DFT results

crystal & symmetry & functional & remark & result \\
\hline
CaIrGa$_{3}$ & I4mm, tetragonal & r2SCAN+SOC & - & conventional cell volume (Z = 2) 192.6 Å³; volume per atom 19.26 Å³ \\
CuVO$_{3}$ & R3c, rhombohedral & r2SCAN+U & - & volume of the unit cell (hexagonal axes) 301.2 Å³; number of formula units Z 6 \\
TiTe & I4$_{1}$md, tetragonal & r2SCAN & - & conventional cell volume (8 atoms) 169.7 Å³; volume per atom 21.21 Å³ \\
Sr$_{2}$ZrTiO$_{6}$ & Pmm2, orthorhombic & PBE & - & conventional cell volume 135.7 Å³; number of formula units Z 1 \\
RbHS$_{3}$ & P2$_{1}$, monoclinic & r2SCAN+rVV10 & - & unit cell volume 241.5 Å³; number of atoms in the cell 10 \\
Fe5Ni6Ga & C2/m & MACE-MPA-0 (machine-learned potential) & - & cell volume (Z = 2) 277.3 Å³ \\
Al$_4$GaInN$_3$P$_3$ & Cm & HSE06 & - & unit cell volume 377.8 Å³; number of atoms in the cell 24; volume per atom 15.74 Å³ \\
CaYCuSi & F$\bar{4}$3m, cubic & HSEsol & - & unit cell volume 337.7 Å³; number of atoms in the cell 16 \\
AuAg$_{2}$Cd & Fm$\bar{3}$m, cubic & PBEsol & - & unit cell volume (Z = 4) 278.8 Å³ \\
CoPtCu$_{2}$Al$_{4}$ & P4mm, tetragonal & r2SCAN & doubtful: it relaxed to a cell whose proportions differ from the given one's by over 8% & conventional cell volume 103.7 Å³; number of formula units Z 1 \\
ordered Si$_{0.1}$Ge$_{0.9}$ & Imm2, orthorhombic & PET-OMat-S (machine-learned potential) & - & unit-cell volume 470.5 Å³; number of atoms in the cell 20 \\
Ag2CdSiSeS3 & Cm & r2SCAN & - & cell volume V (16 atoms) 368.6 Å³; volume per atom 23.04 Å³ \\
Al4GaAs5 & I-4 & GFN1-xTB (tight binding) & - & volume of the unit cell 442.8 Å³; number of formula units Z 2; volume per atom 22.14 Å³ \\
KInS$_{2}$ & Pna2$_{1}$, orthorhombic & MACE-MPA-0 (machine-learned potential) & - & volume of the conventional unit cell (16 atoms) 478.2 Å³ \\
MgGaAlO$_{4}$ & Imma, orthorhombic & PET-OMAD-S (machine-learned potential) & - & unit cell volume (28 atoms) 279.8 Å³ \\
InSbS3 & Cm & SCAN+rVV10 & - & volume of the unit cell 234.9 Å³; number of formula units Z 2 \\
K$_{2}$AuMnCl$_{6}$ & P$\bar{3}$m1, trigonal & PBE & - & volume of the conventional unit cell 274.7 Å³; number of formula units Z 1 \\
Sc$_{2}$FeRu$_{3}$C$_{2}$P$_{2}$ & Cm, monoclinic & PET-MAD-S 1.6 (machine-learned potential) & - & unit cell volume 264.8 Å³; number of formula units Z 2 \\
L10 CoFe & P4/mmm, tetragonal & MEAM (force field) & - & unit cell volume 23.16 Å³; number of formula units Z 1; volume per atom 11.58 Å³ \\
Bi$_{2}$PTe$_{3}$IBr$_{2}$ & Cm, monoclinic & rev-vdW-DF2 & - & unit cell volume 613.8 Å³; number of formula units Z 2 \\
Ca$_{2}$IrPtN$_{2}$ & Pmmm, orthorhombic & r2SCAN & - & conventional cell volume 100.2 Å³; number of formula units Z 1 \\
Co$_{3}$Ru & P$\bar{6}$m2, hexagonal & r2SCAN & - & unit cell volume (4 atoms) 46.28 Å³ \\
Mg$_{3}$In$_{6}$Te$_{8}$ & P$\bar{3}$m1, trigonal & r2SCAN+rVV10 & - & conventional cell volume (17 atoms) 504.0 Å³ \\
Cu$_{5}$Hg$_{2}$Al & I4/mmm, tetragonal & LDA & - & cell volume (Z = 2) 216.7 Å³; volume per atom 13.54 Å³ \\
cubic perovskite YAlO3 & Pm-3m & PBE & - & conventional cell volume 51.18 Å³; number of atoms in the cell 5; volume per atom 10.24 Å³ \\
TaTiWMo & P4mm, tetragonal & SCAN+rVV10 & - & conventional cell volume (4 atoms) 63.93 Å³ \\
CaMgNbN$_{3}$ & C2, monoclinic & r2SCAN & - & unit cell volume (Z = 4) 336.2 Å³ \\
Th$_{3}$NbN$_{6}$ & Cmc2$_{1}$, orthorhombic & r2SCAN & - & volume of the unit cell (Z = 4) 648.0 Å³ \\
La$_{4}$PdPt$_{3}$Si$_{4}$ & C2, monoclinic & r2SCAN & - & conventional cell volume (Z = 2) 534.3 Å³; volume per atom 22.26 Å³ \\
(C$_{2}$HN$_{3}$Cl$_{2}$)(Cl$_{2}$) & P$\bar{1}$, triclinic & r2SCAN+D4 & - & cell volume V 348.8 Å³; number of formula units Z 2 \\
WO3 & P21/c & PET-OMAD-S (machine-learned potential) & - & unit-cell volume (16 atoms) 218.8 Å³ \\
ordered Sn$_{0.1}$Si$_{0.4}$Ge$_{0.5}$ & Cm, monoclinic & GFN1-xTB (tight binding) & - & unit cell volume (20 atoms) 478.4 Å³ \\